Simulation summary

Within PET-OMat-S (machine-learned potential), manganese metal (Mn) (P6/mmm) is found to have a cell volume of 32.32 Å³ and a number of atoms in the cell of 3.
Ge3SnC4 (Pm) was studied in r2SCAN, where its cell volume equals 113.7 Å³ and its number of formula units Z equals 1.
Within r2SCAN, Mg4ScO4N (Pmmn) is found to have a volume of the unit cell (20 atoms) of 196.8 Å³.
2H-chromium disulfide (P63/mmc) was studied in r2SCAN+D3(BJ), where its unit cell volume equals 97.41 Å³ and its number of atoms in the cell equals 6.
Within r2SCAN, aluminium niobate (AlNbO4) (C2/m) is found to have a cell volume V of 247.2 Å³ and a number of formula units Z of 4.
Within rVV10, SnPb3Se3Te (Pm) is found to have a conventional cell volume (8 atoms) of 253.4 Å³.
Zr3Se4 (P63/m) was studied in r2SCAN, where its cell volume equals 357.1 Å³, its number of formula units Z equals 2 and its volume per atom equals 25.51 Å³.
Within r2SCAN, Ga2Al5Sb7 (R3m) is found to have a volume of the unit cell (hexagonal axes, 42 atoms) of 1230 Å³.